{"formula": "orthorhombic CsCu2I3", "sg": "Cmcm", "xc": "RPBE", "volume of the conventional unit cell (24 atoms) [Å³]": 1029, "volume per atom [Å³]": 42.89}
{"formula": "MgSnP2", "sg": "I-42d", "xc": "DFT (PBEsol)", "volume of the conventional unit cell [Å³]": 397.3, "number of formula units Z": 4}
{"formula": "trigonal GaSiO3", "sg": "P-31m", "xc": "r2SCAN+rVV10", "volume of the conventional unit cell (10 atoms) [Å³]": 113.5}
{"formula": "orthorhombic HfPt2Al3", "sg": "Pmc2_1", "xc": "r2SCAN meta-GGA", "volume of the conventional unit cell [Å³]": 200.0, "number of atoms in the cell": 12}